Formula & Symmetry & Theory & Permittivity at 633 nm (ε1) & Permittivity at 633 nm (ε2) \\
\hline
Au6 Ga1 Zn12 & No. 148 & DFT-r2SCAN & -14 & 34 \\
Bi1 La1 Sb2 & No. 123 & r2SCAN+rVV10 & -10 & 23 \\
La3 Sb2 Sn1 & No. 71 & r2SCAN+rVV10 & 4.4 & 8.9 \\
Sb2 Se1 & No. 12 & r2SCAN+rVV10 & -12 & 28 \\
Ca1 Hf1 Ir2 Sc1 & No. 119 & DFT-r2SCAN & 6.0 & 18 \\
La1 Mg1 Zr2 & No. 99 & DFT-r2SCAN & -10 & 24 \\
Cr1 V4 W5 & No. 123 & DFT-r2SCAN & 1.3 & 26 \\
Fe3 Hf2 Pt1 & No. 194 & DFT-r2SCAN & -0.97 & 24 \\
Ag2 Au9 Ga4 & No. 164 & DFT-r2SCAN & -17 & 9.9 \\
Ag3 Au4 Ga4 & No. 2 & DFT-r2SCAN & -18 & 18 \\
Am1 As2 Li4 & No. 166 & DFT-r2SCAN & 7.6 & 2.1 \\
CaNi2Ga2B & P4/mmm & DFT-r2SCAN & 3.0 & 13 \\